Simulation summary

With r²SCAN+rVV10, harmonic, at constant volume, we obtain for InSbTe₃ (R3m) a harmonic heat capacity at 298 K by r2SCAN of 122.5 J/(mol K).
With r²SCAN, harmonic, at constant volume, we obtain for Nb10ZnAl4 (P42/mnm) a harmonic heat capacity at 298 K by r2SCAN of 344 J/(mol K).